Cu2Ni9Fe (P4/mmm) was studied in DFT (r2SCAN), where its plasma energy ħω_p equals 5.66 eV, its root-mean-square Fermi velocity equals 4.40 ×10⁵ m/s, its product of electrical resistivity ρ and carrier mean free path λ equals 9.13 ×10⁻¹⁶ Ω m², its minimum unscreened plasma frequency equals 5.60 eV, its max. plasma freq. equals 5.78 eV and its resistivity scaling figure of merit ρλ for the best axis equals 9.01 ×10⁻¹⁶ Ω m².

Within DFT (r2SCAN), Fe3LaSr2O9 (P-3m1) (+1% biaxial strain parallel to (0001), zero out-of-plane strain) is found to have a magnetic moment of 0.82 μB per atom.

Within DFT (r2SCAN), AlTaO4 (I41md) is found to have an average longitudinal optical (LO) phonon energy of 83 meV.

Conduction-band electrons in RhTaSi (Pnma) was studied in HSE06+SOC, where its thermoelectric power at 600 K and a carrier density of 1e+18 cm⁻³ equals 7 μV K⁻¹, its thermoelectric power at 600 K and a carrier density of 1e+19 cm⁻³ equals 7 μV K⁻¹, its thermoelectric power at 600 K and a carrier density of 1e+20 cm⁻³ equals 5 μV K⁻¹ and its thermoelectric power at 600 K and a carrier density of 1e+21 cm⁻³ equals -14 μV K⁻¹.

MAX-phase GaTi2N was studied in DFT (r2SCAN), where its root-mean-square displacement of Ti along one axis at 0 K equals 0.037 Å, its root-mean-square displacement of Ga along one axis at 0 K equals 0.043 Å and its root-mean-square displacement of N along one axis at 0 K equals 0.049 Å.

Within PBE0, Ga2Mo (Fddd) is found to have a ρ_calc of 8.64 g cm⁻³ and a decomposition energy (negative if stable) of 117 meV/atom.

Within DFT (r2SCAN), ZrSr6O8 (Fm-3m) is found to have a ΔEf of -3.16 eV/atom.

AuYBaSe3 (Cmcm) was studied in r2SCAN+rVV10, where its E_above_hull equals 16 meV/atom, its crystal binding energy relative to isolated atoms equals 4.83 eV/atom, its ρ_calc equals 6.92 g cm⁻³ and its E_form (SOC) equals -1.750 eV/atom.

Within DFT (r2SCAN), Mo2GaLiO8 (P-1) is found to have a bulk modulus B of 61 GPa.

Within PET-OMat-S (machine-learned potential), Pd2SmLiP2 (P-3m1) is found to have a stiffness matrix element C44 of 37.50 GPa, a Poisson's ratio (Hill) of 0.336, a longitudinal wave velocity of the polycrystalline aggregate of 4.752 km/s, a speed of sound (shear waves, polycrystal) of 2.364 km/s and a θD from the mean sound velocity of 310.2 K.

Within r2SCAN+rVV10, BiAsO3 (P21/c) (absolute temperature 300 K) is found to have an ω at 50% κph accumulation (100 nm grains) of 49 cm-1 and an ω at 90% κph accumulation (100 nm grains) of 191 cm-1.

Within r2SCAN with HSE06 band edges, the point defect Si_Al in Al2Mg3Si3O12 garnet (optimal growth conditions for forming the defect) (remark: further charges may be stable) is found to have a ΔHf (EF = E_VBM + Eg/2) of 0.04 eV.